Simulation summary

Crystal, Space group, Functional, C46 [GPa]
Sc4BiSbTe2, P2/m, r²SCAN+rVV10, 20.2